At the DFT-r2SCAN level, SmAgAs2 (Pnma, #62) (remark: 4f moments left out) shows a net moment per formula unit of 0.00 μB. At the PBEsol+U+SOC level, Pr2ZrO2 (I4/mmm, #139) (remark: doubtful: the cells may be in different spin or electronic states, so their differences needn't come from the stated change; another spin order may be lower) shows a total magnetic moment per formula unit of 4.35 μB.